Calculated properties

[DFT (PBEsol)] Fe₆C₃N₂ (R3̄m): calculated energy gap = 0.00 eV